DFT results

AgInO(SeO4) (C2/c); r²SCAN; gap slope with pressure 10.4 meV/GPa; calculated gap slope with log volume -0.65 eV; calculated least direct gap slope with log volume -0.10 eV; hydrostatic bulk modulus 62.8 GPa
PtSi3P2 (P1); r²SCAN; gap slope with pressure 3.8 meV/GPa; calculated gap slope with log volume -0.51 eV; calculated least direct gap slope with log volume -1.39 eV; hydrostatic bulk modulus 134 GPa
RbB3N2H12 (P2_1/c); r²SCAN; gap slope with pressure 149 meV/GPa; calculated gap slope with log volume -1.85 eV; calculated least direct gap slope with log volume -1.75 eV; hydrostatic bulk modulus 12.4 GPa
HfZrFe2Ir2Al2 (P-4m2); r²SCAN; gap slope with pressure 5.2 meV/GPa; calculated gap slope with log volume -1.09 eV; calculated least direct gap slope with log volume -1.07 eV; hydrostatic bulk modulus 211 GPa
BaSiO3 (P212121); r²SCAN; gap slope with pressure 93.2 meV/GPa; calculated gap slope with log volume -5.55 eV; calculated least direct gap slope with log volume -5.71 eV; hydrostatic bulk modulus 59.6 GPa
indium tellurate (In2TeO6) (Pnnm); r²SCAN; gap slope with pressure 51.6 meV/GPa; calculated gap slope with log volume -5.58 eV; calculated least direct gap slope with log volume -5.58 eV; hydrostatic bulk modulus 108 GPa
Mn8O13F3 (Pm); r2SCAN+U; gap slope with pressure -2.8 meV/GPa; calculated gap slope with log volume 0.45 eV; calculated least direct gap slope with log volume 2.65 eV; log moment slope with log volume 0.35; hydrostatic bulk modulus 160 GPa
C12H8CdN10S2 (Aea2); r2SCAN+rVV10; gap slope with pressure -180 meV/GPa; calculated gap slope with log volume 2.50 eV; calculated least direct gap slope with log volume 2.08 eV; hydrostatic bulk modulus 13.9 GPa
sodalite-type Na4Ga3Ge3O12Cl; r²SCAN; gap slope with pressure 46.5 meV/GPa; calculated gap slope with log volume -2.63 eV; calculated least direct gap slope with log volume -2.63 eV; hydrostatic bulk modulus 56.4 GPa
RbLi6SbO6 (R-3m); r²SCAN; gap slope with pressure 73.6 meV/GPa; calculated gap slope with log volume -7.18 eV; calculated least direct gap slope with log volume -7.18 eV; hydrostatic bulk modulus 97.7 GPa
niobia (Nb2O5) (P2_1/m); r2SCAN+rVV10; gap slope with pressure -63.5 meV/GPa; calculated gap slope with log volume 2.30 eV; calculated least direct gap slope with log volume 0.92 eV; hydrostatic bulk modulus 36.2 GPa
cubic tripotassium bismuthide (Fm-3m); r2SCAN+rVV10; gap slope with pressure 244 meV/GPa; calculated gap slope with log volume -3.48 eV; calculated least direct gap slope with log volume -3.48 eV; hydrostatic bulk modulus 14.3 GPa
VSbF5 (C2/c); r2SCAN+U; gap slope with pressure -4.5 meV/GPa; calculated gap slope with log volume 0.15 eV; calculated least direct gap slope with log volume 0.16 eV; log moment slope with log volume 0.04; hydrostatic bulk modulus 33.0 GPa
C12H12N2Te2 (P-1); r2SCAN+rVV10; gap slope with pressure -143 meV/GPa; calculated gap slope with log volume 1.52 eV; calculated least direct gap slope with log volume 1.37 eV; hydrostatic bulk modulus 10.6 GPa
Ba3Cr2S6 (R-3c); r²SCAN; gap slope with pressure 9.3 meV/GPa; calculated gap slope with log volume -0.55 eV; calculated least direct gap slope with log volume -0.13 eV; log moment slope with log volume 0.34; hydrostatic bulk modulus 58.4 GPa
Ba3Ir2H12 (P-3m1); r²SCAN; gap slope with pressure 3.9 meV/GPa; calculated gap slope with log volume -0.14 eV; calculated least direct gap slope with log volume -0.47 eV; hydrostatic bulk modulus 36.7 GPa
caesium tetrachlorogallate (CsGaCl4) (Pnma); r2SCAN+rVV10; gap slope with pressure 13.3 meV/GPa; calculated gap slope with log volume -0.18 eV; calculated least direct gap slope with log volume -0.27 eV; hydrostatic bulk modulus 13.3 GPa
Zn7(SO4)2(OH)10 (P-1); r²SCAN; gap slope with pressure 25.4 meV/GPa; calculated gap slope with log volume -1.61 eV; calculated least direct gap slope with log volume -1.01 eV; hydrostatic bulk modulus 63.5 GPa
Ca2BiZrO6 (R3); r²SCAN; gap slope with pressure -0.6 meV/GPa; calculated gap slope with log volume 0.07 eV; calculated least direct gap slope with log volume -0.12 eV; log moment slope with log volume 0.22; hydrostatic bulk modulus 126 GPa
C28H16Cd2N4O8 (P-1); r2SCAN+rVV10; gap slope with pressure -92.0 meV/GPa; calculated gap slope with log volume 1.18 eV; calculated least direct gap slope with log volume 0.57 eV; hydrostatic bulk modulus 12.8 GPa
SrAg2SiS4 (I222); r²SCAN; gap slope with pressure -12.1 meV/GPa; calculated gap slope with log volume 0.59 eV; calculated least direct gap slope with log volume 1.71 eV; hydrostatic bulk modulus 48.7 GPa
Rb2KCrF6 (Fm-3m); r2SCAN+U; gap slope with pressure 32.1 meV/GPa; calculated gap slope with log volume -1.39 eV; calculated least direct gap slope with log volume -1.39 eV; log moment slope with log volume 0.03; hydrostatic bulk modulus 43.1 GPa
tripotassium tetracyanocuprate (K3Cu(CN)4) (R3c); r²SCAN; gap slope with pressure -60.8 meV/GPa; calculated gap slope with log volume 1.10 eV; calculated least direct gap slope with log volume 1.29 eV; hydrostatic bulk modulus 18.1 GPa
CsLaS2 (R-3m); r2SCAN+rVV10; gap slope with pressure -31.3 meV/GPa; calculated gap slope with log volume 1.30 eV; calculated least direct gap slope with log volume 1.83 eV; hydrostatic bulk modulus 41.7 GPa